Computed values

Q: What does HSE06 give for AgH2OCl (Pmma, orthorhombic) (+2% (001) biaxial strain)?
A: The computed direct band gap is 2.960 eV and the median of the optical transition energies is 10.33 eV.

Q: What does r²SCAN with HSE06 band edges give for an As vacancy in BeZnSn2As4 (I-4, tetragonal)?
A: The (1+/0) level relative to the valence band maximum is 0.19 eV, the donor ionization energy (1+/0) is 0.96 eV, the acceptor ionization energy (0/1-) is 0.54 eV and the (0/1-) level's depth below the conduction band minimum is 0.61 eV.

Task: estimate the r²SCAN result for Bi3(O2)(PO4)3 (C2, monoclinic).
Answer: oxygen 2p occupation number per atom 4.8 and occupied O 2p band center relative to the valence band maximum -3.00 eV

Q: What does r²SCAN give for NaCl-type NpN (remark: doubtful)?
A: The longitudinal acoustic velocity (polycrystalline average) is 4.216 km/s, the vt (polycrystal) is 1.909 km/s and the Debye temperature derived from elastic moduli is 258.6 K.